Task: estimate the PET-OMat-S (machine-learned potential) result for Ba6MgZn2In3 in Immm, no. 71.
Answer: polycrystalline shear modulus in the Voigt-Reuss-Hill approximation 12.24 GPa, modulus of elasticity (Hill average) 31.07 GPa, Poisson's ratio (Hill) 0.269, polycrystalline longitudinal sound velocity 2.835 km s⁻¹, polycrystalline shear wave velocity 1.593 km s⁻¹ and Debye temperature from elastic constants 157.0 K

Task: estimate the r2SCAN with spin–orbit coupling result for CB electrons in CoB in Pnma, no. 62 (remark: The undoped crystal's own electrons and holes change the coefficient by 10 μV/K or more up to 10²⁰ per cm³ at 300 K, up to 10²¹ at 600 K and up to 10²¹ at 900 K, and the second set's often at heavier doping and lower temperature too. Those values, of which some even have their sign reversed, hang on the overlap, and on giving electrons and holes the same relaxation time. r2SCAN can close a real gap. HSE06 gives these bands a gap of 0.11 eV).
Answer: (S²σ/τ)_max at T = 300 K 19 ×10¹⁰ W/(m K² s), (S²σ/τ)_max at T = 600 K 22 ×10¹⁰ W/(m K² s) and (S²σ/τ)_max at T = 900 K 21 ×10¹⁰ W/(m K² s)

Q: What does r2SCAN give for TiMnAu6 in C2/m, no. 12?
A: The elastic stiffness C46 is 8.1 GPa.

Q: What does PBEsol give for AgCuAl2Se4 in I-4 (remark: without LO-TO splitting)?
A: The top zone-centre optical mode is 361 cm^-1.

Task: estimate the r2SCAN result for Ca2Pt3AgSn4 in P-4m2, no. 115.
Answer: spectral extent of optical hyperbolicity 0.00 eV and mean imaginary part of the interband dielectric function from 800 to 2500 nm 34

Q: What does r2SCAN give for Ba2RhPdZn6 in Fm-3m, no. 225?
A: The average atomic basin volume of barium from Bader analysis is 28.1 Å³, the average atomic basin volume of rhodium from Bader analysis is 23.4 Å³, the average atomic basin volume of palladium from Bader analysis is 23.5 Å³ and the average atomic basin volume of zinc from Bader analysis is 21.4 Å³.

Task: estimate the r2SCAN result for La2Au6Ga in P-3m1, no. 164.
Answer: absolute value of the nuclear quadrupole coupling constant of gallium 5.34 MHz and frequency of the uppermost Ga NQR line 2.67 MHz

Q: What does r2SCAN with spin–orbit coupling give for hole transport in SrSc2O4 in Fd-3m, no. 227?
A: The (S²σ/τ)_max at T = 300 K is 36 ×10¹⁰ W/(m K² s), the (S²σ/τ)_max at T = 600 K is 53 ×10¹⁰ W/(m K² s) and the (S²σ/τ)_max at T = 900 K is 54 ×10¹⁰ W/(m K² s).

Task: estimate the r2SCAN result for ScMgPt2Ga4 in Amm2, no. 38.
Answer: real dielectric function ε_1(633 nm) -0.12 and imaginary dielectric function ε_2(633 nm) 20

Task: estimate the r2SCAN+rVV10 result for SrCaRu in C2/m, no. 12.
Answer: average net Bader charge per Sr atom 1.11 e, average net Bader charge per Ca atom 0.57 e and average net Bader charge per Ru atom -1.69 e

Q: What does PBEsol give for V6Mo in R-3, no. 148 (ε_biax = -3% in the (0001) plane)?
A: The calculated band gap is 0.0 eV.

Task: estimate the r2SCAN result for MnCuGaAl in Pmmm, no. 47.
Answer: Im ε_inter at ħω = 3 eV 12 and Im ε_inter at ħω = 5 eV 12

Q: What does r2SCAN shifted to the HSE06 gap give for CeNF in P4/nmm?
A: The calculated absorption onset relative to the band gap is 0.07 eV, the direct optical absorption onset E_onset at 10 μm⁻¹ is 2.66 eV, the direct contribution to the absorption coefficient at 589 nm is 0.00 per μm and the limiting efficiency of a 0.5-micrometre-thick solar cell based on the direct absorption spectrum is 11.0 %.

Task: estimate the r2SCAN result for Yb3BiRu4O14 in R-3m, no. 166.
Answer: plasma energy 1.11 eV, square root of the mean-square Fermi velocity 0.75 ×10⁵ m/s, ρ_0λ product 46.1 ×10⁻¹⁶ Ω m², lowest plasma frequency ω_p 0.99 eV, Drude plasma energy (maximum over directions) 1.16 eV and electrical resistivity times electron mean free path (ρ·λ) for transport along the best axis 42.8 ×10⁻¹⁶ Ω m²

Task: estimate the r2SCAN+rVV10 with HSE06 band edges result for a triclinic HZO(101) [baddeleyite (-101)]/hexagonal zinc oxide (10-10) heterostructure.
Answer: valence band offset ΔE_v (positive if lower in the substrate) -0.21 eV and conduction band offset ΔE_c (positive if lower in the substrate) 2.63 eV

Task: estimate the optPBE-vdW result for Fe3Zn in R-3m, no. 166.
Answer: orbital contribution to the magnetic moment of the most magnetic element 0.042 μB